Calculated properties

SrAgInF6 (P4_2nm) by r²SCAN => NLO coefficient d_powder 0.64 pm/V, maximum SHG coefficient d for parallel pump and harmonic polarizations 0.75 pm/V, Miller's rule coefficient Δ 0.327 pm/V
shimazakiite-4O (dicalcium diborate) by r²SCAN => NLO coefficient d_powder 0.07 pm/V, maximum SHG coefficient d for parallel pump and harmonic polarizations 0.09 pm/V, Miller's rule coefficient Δ 0.012 pm/V